First-principles data

Formula & Space group & Case & Functional & Theoretical least direct gap [eV] \\
\hline
Sb$_2$As$_2$Te$_9$ & C222$_1$, no. 20 & non-spin-polarized & r2SCAN & 0.60 \\